Simulation summary

Compound	Symmetry	Functional	Result
ordered Hf$_{1.5}$Ti$_{0.5}$Sb	No. 71	r2SCAN meta-GGA	unit cell volume (12 atoms) 252.5 Å³; volume per atom 21.04 Å³
Mo$_{2}$GaC MAX phase	No. 194	r2SCAN meta-GGA	unit cell volume 105.9 Å³; number of formula units Z 2
In$_{3}$YSb$_{2}$Se$_{6}$	No. 8	GGA-PBEsol	unit cell volume 655.7 Å³; number of atoms in the cell 24
ordered Cd$_{0.5}$Zn$_{0.5}$GeAs$_{2}$	No. 82	PET-OMat-S (machine-learned potential)	unit cell volume 399.3 Å³; number of atoms in the cell 16